DFT results

Compound & Symmetry & Method & Result \\
\hline
P4O7Se & P-1 & r²SCAN+rVV10 & volume of the conventional unit cell (Z = 2) 374.4 Å³ \\
NaAgC$_{2}$ & P4/mmm & HSEsol & volume of the unit cell 73.24 Å³; number of atoms in the cell 4 \\